With HSE12, we obtain for cubic NiRhV6 (space group Pm-3) a volume of the unit cell (Z = 1) of 101.3 Å³ and a volume per atom of 12.66 Å³. Calculations on tetragonal Li4Si (space group I4/mmm) with DFT-PBE yield a volume of the unit cell of 151.2 Å³ and a number of atoms in the cell of 10. Calculations on monoclinic Mo2WTe6 (space group P21/m) with r2SCAN+rVV10 yield a volume of the unit cell of 942.8 Å³ and a number of formula units Z of 4. Calculations on tetragonal In4N2PAs (space group P-42m) with vdW-DF3-opt2 yield a volume of the unit cell (8 atoms) of 168.0 Å³. Calculations on tetragonal AuRb2K3O2Te (space group P-4m2) with MACE-MPA-0 (machine-learned potential) yield a volume of the unit cell (Z = 1) of 290.4 Å³. With DFT-HSE06, we obtain for rhombohedral Al4B6O15 (space group R3) a volume of the unit cell (hexagonal axes) of 737.2 Å³ and a number of formula units Z of 3. With PET-OMAD-S (machine-learned potential), we obtain for zinc-blende PbTe a volume of the unit cell (8 atoms) of 372.6 Å³ and a volume per atom of 46.57 Å³. Calculations on cubic InSrF6 (space group Fm-3m) with DFT-HSE06 yield a volume of the unit cell (Z = 4) of 722.9 Å³. Calculations on orthorhombic Fe2Mn2N (space group Cmmm) with PET-OMat-S (machine-learned potential) yield a volume of the unit cell of 103.5 Å³ and a number of formula units Z of 2. Calculations on monoclinic SnCuAg2 (space group P21/m) with DFT-PBE yield a volume of the unit cell of 142.3 Å³ and a number of atoms in the cell of 8. Calculations on monoclinic Ac3K2CsTe6 (space group C2/m) with HISS+SOC yield a volume of the unit cell of 1042 Å³, a number of formula units Z of 2 and a volume per atom of 43.43 Å³. Calculations on zinc-blende SiGe with DFT-r2SCAN yield a volume of the unit cell of 171.6 Å³, a number of formula units Z of 4 and a volume per atom of 21.45 Å³. Calculations on cubic ordered Mg0.25Zn0.75S (space group P-43m) with r2SCAN+rVV10 yield a volume of the unit cell (8 atoms) of 160.9 Å³. With DFT-r2SCAN, we obtain for cubic Cu3CsSe3 (space group Pm-3n) a volume of the unit cell of 318.4 Å³ and a number of formula units Z of 2. Calculations on MnZn (space group Pm-3m) with DFT-PBE (remark: not the ground state) yield a volume of the unit cell of 26.64 Å³, a number of formula units Z of 1 and a volume per atom of 13.32 Å³. Calculations on tetragonal Tl2SeS (space group P4/mbm) with r2SCAN+rVV10 yield a volume of the unit cell of 434.1 Å³ and a number of formula units Z of 4. With DFT-r2SCAN, we obtain for orthorhombic CoSc3As2 (space group Pnma) a volume of the unit cell (Z = 4) of 433.2 Å³. With r2SCAN+U, we obtain for tetragonal Al2FeO4 (space group I41/amd) a volume of the unit cell (Z = 4) of 271.0 Å³. Calculations on half-Heusler PtTiGe with WC yield a volume of the unit cell of 210.0 Å³ and a number of formula units Z of 4. Calculations on FeBr2 (space group P-3m1) with DFT-PBEsol yield a volume of the unit cell of 72.72 Å³ and a number of formula units Z of 1. Calculations on orthorhombic Ga2RaS4 (space group Cccm) with DFT-r2SCAN yield a volume of the unit cell (Z = 4) of 766.4 Å³. With DFT-PBEsol, we obtain for cubic Cs2SiF6 (space group Fm-3m) a volume of the unit cell (Z = 4) of 691.1 Å³. With DFT-r2SCAN, we obtain for monoclinic Ir4Si5 (space group P21/m) a volume of the unit cell of 260.8 Å³, a number of atoms in the cell of 18 and a volume per atom of 14.49 Å³. With DFT-r2SCAN, we obtain for tetragonal ThN2 (space group I4/mmm) a volume of the unit cell of 79.20 Å³ and a number of formula units Z of 2. With DFT (LDA), we obtain for tetragonal PbO (space group P4/nmm) a volume of the unit cell (4 atoms) of 77.46 Å³. With rMS-RPBEl, we obtain for orthorhombic NaCsS2 (space group Imm2) a volume of the unit cell of 343.9 Å³ and a number of formula units Z of 2. With DFT-r2SCAN, we obtain for trigonal Al2Ga3Y (space group P-3m1) a volume of the unit cell of 110.8 Å³ and a number of formula units Z of 1. Calculations on In4MnPd5 (space group P4/mmm) with DFT-HSE06 (remark: not the ground state) yield a volume of the unit cell (10 atoms) of 171.2 Å³. Calculations on CsRb2Hf3Ge3TaO16 (space group Cm) with r2SCANh yield a volume of the unit cell of 2180 Å³, a number of formula units Z of 4 and a volume per atom of 20.96 Å³. With DFT-r2SCAN, we obtain for trigonal RuMo (space group P-3m1) a volume of the unit cell of 118.0 Å³ and a number of formula units Z of 4. Calculations on tetragonal HgAgRbS2 (space group I-4m2) with mBEEF yield a volume of the unit cell of 262.4 Å³ and a number of formula units Z of 2. Calculations on rhombohedral Zn2CaO3 (space group R-3m) with DFT-r2SCAN yield a volume of the unit cell (hexagonal axes) of 197.8 Å³ and a number of atoms in the cell of 18.